Computed values

At the PET-OMAD-S (machine-learned potential) level, YAgSi (#186) shows a shear modulus (VRH average) of 52.43 GPa, a VRH Young's modulus of 131.9 GPa, an elastic constant C$_{11}$ of 175.4 GPa, an elastic constant C$_{12}$ of 72.94 GPa, an elastic constant C$_{13}$ of 59.07 GPa and an elastic constant C$_{33}$ of 110.5 GPa.
According to SevenNet-0 (machine-learned potential), YSc$_2$In$_3$Te$_6$ (#12) has a shear modulus (VRH average) of 13.09 GPa, a VRH Young's modulus of 34.14 GPa, a ν$_H$ of 0.304, a polycrystalline longitudinal sound velocity of 2.917 km s⁻¹, an aggregate shear-wave velocity V$_S$ of 1.548 km s⁻¹ and a Debye temperature from elastic wave velocities of 161.2 K.